Computed values

crystal; space group; method; result
Bi6 Mg16 O25; C2/m, no. 12; r²SCAN+U; "cell volume V (94 atoms) 1120 Å³; volume per atom 11.91 Å³"
Hf1 Pd2 Si2 W1; Pmn2_1, no. 31; HSE06; "cell volume V 180.2 Å³; number of formula units Z 2"
Hf1 Mo1 S8 Zr2; C2/m, no. 12; MACE-MPA-0 (machine-learned potential); "cell volume V (24 atoms) 534.9 Å³; volume per atom 22.29 Å³"
Hg1 Se2 Sn1; R-3m, no. 166; MACE-MPA-0 (machine-learned potential); cell volume V (hexagonal axes, Z = 3) 310.8 Å³
MnRuO4; I41md; r²SCAN; cell volume V (24 atoms) 237.4 Å³
C1 In1 N1 Ti1; P4/mmm, no. 123; AM05; "cell volume V 45.99 Å³; number of atoms in the cell 4; volume per atom 11.50 Å³"
Br1 Cl3 Li4; Pm-3m, no. 221; WC; cell volume V (8 atoms) 138.8 Å³
As1 B1 Fe2 Nd1; Cmcm, no. 63; PBE; "cell volume V 295.6 Å³; number of formula units Z 4"